We ran HSE06+BSE on Bi2CaF10Sr (C2, no. 5) and found that its binding energy of the lowest direct exciton is 1.135 eV, its energy of the lowest bright exciton is 4.915 eV and its refractive index at 589 nm with excitons is 1.832.